Calculated properties

Formula, Space group, Theory, Result
Cs2PbCdBr6, P4/mmm, SevenNet-0 (machine-learned potential), cell volume V (10 atoms) 395.5 Å³
ZnHfSb, P4/nmm, PBEsol, cell volume V (Z = 2) 122.8 Å³
Sc3Al5O12, Ia-3d, r2SCAN, cell volume V 1590 Å³; number of atoms in the cell 160
Al3P2Sb, Immm, PBEsol, cell volume V 219.6 Å³; number of atoms in the cell 12
SnGe3, P3m1, revPBE+D3(BJ), cell volume V 208.3 Å³; number of atoms in the cell 8
TcP3, Pnma, r2SCAN, cell volume V (Z = 4) 246.6 Å³
Cd6S2TeSe3, Cm, PBEsol, cell volume V 669.2 Å³; number of atoms in the cell 24
Mg3Y6Al2In, Immm, HSE06, cell volume V (24 atoms) 609.7 Å³; volume per atom 25.40 Å³
MoCo2Al2Ge3, P-1, r2SCAN, cell volume V 226.7 Å³; number of formula units Z 2
Zn3Cd3S2SeTe3, Cm, Stillinger-Weber (force field), cell volume V (24 atoms) 647.4 Å³
K4AgCd3F12, Im-3m, r2SCAN, cell volume V (40 atoms) 672.0 Å³
ErRuAuSn, I-4m2, r2SCAN, cell volume V 152.6 Å³; number of formula units Z 2
body-centered cubic molybdenum, -, r2SCAN, cell volume V 31.28 Å³; number of atoms in the cell 2
CaAgP, P-62m, PBE, cell volume V 181.5 Å³; number of formula units Z 3
GeSiO4, Cmmm, PW91+U, cell volume V 106.3 Å³; number of atoms in the cell 12
Al2AsSb, Pmm2, r2SCAN, cell volume V (12 atoms) 312.4 Å³
Li4AgI5, I-4, r2SCAN+rVV10, cell volume V (Z = 2) 649.2 Å³
perovskite LuGaO3, Pnma, r2SCAN+D4, cell volume V 211.7 Å³; number of atoms in the cell 20
TaZnGaMg, I-4m2, HISS, cell volume V 130.7 Å³; number of atoms in the cell 8
V8Ir, I4/mmm, r2SCAN, cell volume V (Z = 2) 238.2 Å³; volume per atom 13.23 Å³
AgCd2InSb4, Pc, r2SCAN, cell volume V 464.3 Å³; number of atoms in the cell 16
La3Zn, P4/mmm, r2SCAN+D4, cell volume V 125.2 Å³; number of formula units Z 1
Y2Cu2Sn, P2/m, r2SCAN, cell volume V 106.1 Å³; number of formula units Z 1
Pb2SiTeSe3, P21/m, PBEsol, cell volume V 388.3 Å³; number of formula units Z 2; volume per atom 27.73 Å³
MoSb2, Pnnm, PBE, cell volume V 143.7 Å³; number of formula units Z 2
BaCaZr2O6, Amm2, rigid-ion Morse (force field), cell volume V (20 atoms) 288.9 Å³
Cd2Tl5, I4/mmm, r2SCAN+rVV10, cell volume V 374.6 Å³; number of formula units Z 2; volume per atom 26.76 Å³
Ag2InGaS4, I-4, HSE06, cell volume V 372.3 Å³; number of atoms in the cell 16; volume per atom 23.27 Å³
L21 Ni2VGa, -, PBE+D3, cell volume V (Z = 4) 188.5 Å³
Hf2CN, P-3m1, LDA, cell volume V 46.39 Å³; number of formula units Z 1
Li2Sn2S3, C2/m, r2SCAN+rVV10, cell volume V (14 atoms) 298.2 Å³
C6H6BrN, P21/m, r2SCAN+D3(BJ), cell volume V 307.3 Å³; number of formula units Z 2